Computed values

La3TiAl2O9 (Cmmm), neutral La vacancy (site 2 of 2), 30-atom cell by r²SCAN → density of states within about 0.4 eV of the Fermi energy 0.354 states/eV per atom, DOS spin polarization near EF -23.14 %, net spin magnetic moment per cell 0.896 μB, largest on-site spin moment 0.097 μB
Ba3Si2As4 (C2/c), H interstitial (H_{i}), defect formation energy minimized over growth conditions by r2SCAN+rVV10 with HSE06 band edges → defect formation energy E^f for a mid-gap Fermi level 1.10 eV